## SnI2F2 (R3, No. 146)
r²SCAN+rVV10 results
unit-cell volume (hexagonal axes): 1324 Å³
number of formula units Z: 9

## HfAu2Ga (P4/mmm)
SevenNet-l3i5 (machine-learned potential) results
remark: doubtful: it relaxed to a cell whose proportions differ from the given one's by over 8%
unit-cell volume: 73.34 Å³
number of formula units Z: 1
volume per atom: 18.33 Å³

## K2MgF4 (I4/mmm)
r²SCAN+rVV10 results
unit-cell volume (14 atoms): 202.3 Å³
volume per atom: 14.45 Å³

## Sc2Ge2Se2S3 (P3m1)
LDA results
unit-cell volume: 183.9 Å³
number of atoms in the cell: 9
volume per atom: 20.43 Å³

## hexagonal LaBr3 (P6_3/m, No. 176)
AM05 results
unit-cell volume: 247.8 Å³
number of atoms in the cell: 8

## Zn2KRbP2 (P-3m1, No. 164)
r2SCAN results
unit-cell volume: 150.8 Å³
number of formula units Z: 1

## Au8Ag7NaF32 (I422, No. 97)
PBE0 results
unit-cell volume: 1498 Å³
number of atoms in the cell: 96
volume per atom: 15.60 Å³

## PaTlO3 (Pm-3m, No. 221)
r2SCAN results
unit-cell volume (5 atoms): 83.90 Å³
volume per atom: 16.78 Å³

## Al3Ta4Y2C3 (C2/c, No. 15)
r2SCAN results
unit-cell volume: 766.6 Å³
number of atoms in the cell: 48

## enargite-type Cu3PS4
PET-OMAD-S (machine-learned potential) results
unit-cell volume (16 atoms): 267.6 Å³

## AuNaSe (Pmma, No. 51)
r2SCAN results
unit-cell volume: 156.1 Å³
number of atoms in the cell: 6

## IrBa4S6 (R-3c, No. 167)
LAK results
unit-cell volume (hexagonal axes): 1858 Å³
number of formula units Z: 6

## In4AgNi (P4/mmm, No. 123)
PBEsol results
unit-cell volume (6 atoms): 127.1 Å³
volume per atom: 21.18 Å³

## Zr3CTe (Cmcm, No. 63)
r²SCAN+rVV10 results
unit-cell volume (Z = 4): 373.8 Å³

## α-Sn
r2SCAN results
unit-cell volume: 283.4 Å³
number of atoms in the cell: 8

## K3As (P6_3/mmc, No. 194)
PBEsol results
unit-cell volume: 292.4 Å³
number of atoms in the cell: 8
volume per atom: 36.55 Å³